First-principles data

YMn3Hf3Ge6 (space group P6mm) / GGA-PBEsol (remark: another spin order may be lower) / total spin moment 5.51 μB per formula unit
NiAs-type FeTe / GGA-PBEsol (remark: other calculations of this phase find no net moment) / total spin moment 1.45 μB per formula unit
Eu2Mg2SiGe (space group Pmc21) / HSE (remark: another spin order may be lower) / total spin moment 14.00 μB per formula unit
Ca8Sn2Te9 (space group R-3m) / r²SCANh / total spin moment 0.00 μB per formula unit
Cs2CeScSe4 (space group P-3m1) / r²SCAN+rVV10 / total spin moment 1.00 μB per formula unit
MgCu2-type CeAl2 / SCAN / total spin moment 1.31 μB per formula unit
NbSb (space group Cmcm) / r²SCAN / total spin moment 0.00 μB per formula unit
DyOsB2 (space group Pnma) / r²SCAN (remark: 4f moments left out) / total spin moment 0.00 μB per formula unit